First-principles data

1. hexagonal ordered Hf<sub>0.5</sub>Ti<sub>0.5</sub>N (P-6m2): LDA unit-cell volume 40.60 Å³, number of atoms in the cell 4
2. hexagonal S1 Te1 (P6<sub>3</sub>mc): TM unit-cell volume (4 atoms) 152.5 Å³
3. tetragonal O6 Pb1 Sr1 Ti2 (P4mm): SevenNet-0 (machine-learned potential) unit-cell volume 125.7 Å³, number of atoms in the cell 10
4. monoclinic Al1 Ni2 Si1 (P2<sub>1</sub>): PBE unit-cell volume 94.72 Å³, number of formula units Z 2
5. monoclinic ZrTe<sub>2</sub> (zirconium ditelluride) (C2/m): LDA unit-cell volume 307.2 Å³, number of atoms in the cell 12, volume per atom 25.60 Å³
6. tetragonal As1 Lu1 Te1 (P4/nmm): PBEsol unit-cell volume 137.7 Å³, number of formula units Z 2
7. cubic H6 Ir1 Na1 Rb2 (Fm-3m): r2SCAN+rVV10 unit-cell volume (40 atoms) 559.6 Å³
8. rhombohedral Ba6 Mo3 O18 W1 (R3): PET-OMAD-S (machine-learned potential) unit-cell volume (hexagonal axes) 1214 Å³, number of formula units Z 3
9. vacancy-ordered double perovskite rubidium hexachloropalladate (Fm-3m): HSE06 unit-cell volume (Z = 4) 1030 Å³
10. BaNi3O7 (R-3): r2SCAN+U unit-cell volume (hexagonal axes, Z = 6) 856.0 Å³
11. CuAu-type InGaAs<sub>2</sub>: LDA unit-cell volume 100.6 Å³, number of formula units Z 1, volume per atom 25.15 Å³
12. monoclinic B1 C1 Ga2 V4 (Pm): SevenNet-l3i5 (machine-learned potential) unit-cell volume 98.29 Å³, number of formula units Z 1
13. tetragonal Be1 N4 Pb2 Zn1 (I-4): optPBE-vdW unit-cell volume (Z = 2) 219.7 Å³
14. monoclinic ordered La<sub>3</sub>As<sub>0.5</sub>P<sub>1.5</sub> (Cm): HSE06 unit-cell volume 649.8 Å³, number of atoms in the cell 20
15. orthorhombic Ca4 Li3 N4 Rh1 (Cmmm): r²SCAN unit-cell volume (Z = 2) 374.4 Å³
16. tetragonal As5 Ga1 In4 (I-4): PBEsol unit-cell volume 539.8 Å³, number of formula units Z 2
17. orthorhombic Au1 B2 Ti2 (Cmmm): HSE06 unit-cell volume 116.6 Å³, number of atoms in the cell 10
18. hexagonal Mo2 Se4 Te2 W1 (P-6m2): r2SCAN+D3(BJ) unit-cell volume (9 atoms) 204.1 Å³
19. monoclinic Ag2 Ca8 Rh1 (C2/m): PBEsol unit-cell volume (Z = 2) 644.9 Å³
20. monoclinic Br4 K2 Pb1 (C2/m): HSE06 unit-cell volume (14 atoms) 521.7 Å³
21. Ta3TiMn8Ga4 (Pm-3m): PBEsol unit-cell volume 207.4 Å³, number of atoms in the cell 16
22. anti-post-perovskite V<sub>3</sub>PN: r²SCAN unit-cell volume (Z = 4) 219.4 Å³
23. triclinic Cd1 Hg1 S1 Se2 Zn1 (P1): PBEsol (remark: doubtful: it relaxed to a cell whose proportions differ from the given one's by over 8%) unit-cell volume 150.6 Å³, number of atoms in the cell 6, volume per atom 25.10 Å³
24. hexagonal Re1 S8 V2 W1 (P-6m2): vdW-DF-C09 (remark: doubtful) unit-cell volume (12 atoms) 200.4 Å³
25. V2TaMn3 (P4/mmm): MACE-MPA-0 (machine-learned potential) unit-cell volume (Z = 1) 77.04 Å³
26. cubic Ba2 Pd1 Tl1 (Fm-3m): r²SCAN unit-cell volume 541.8 Å³, number of formula units Z 4
27. Y6CoRh2 (P21/c): r²SCAN unit-cell volume 457.0 Å³, number of formula units Z 2
28. cubic CrS<sub>2</sub> (chromium disulfide) (Pa-3): r2SCAN+rVV10 unit-cell volume (Z = 4) 189.9 Å³
29. orthorhombic Sn1 Te4 Zr1 (Cmc2<sub>1</sub>): r2SCAN+D3(BJ) unit-cell volume (Z = 4) 765.9 Å³
30. trigonal Au1 Bi3 Co1 Cu1 (P-3m1): PET-MAD-S 1.6 (machine-learned potential) unit-cell volume (12 atoms) 261.6 Å³
31. cubic Ag1 Cr1 F6 K2 (Fm-3m): SevenNet-0 (machine-learned potential) unit-cell volume (Z = 4) 662.3 Å³
32. tetragonal Pd4 Rh5 (I4/mmm): PBEsol unit-cell volume 251.3 Å³, number of formula units Z 2, volume per atom 13.96 Å³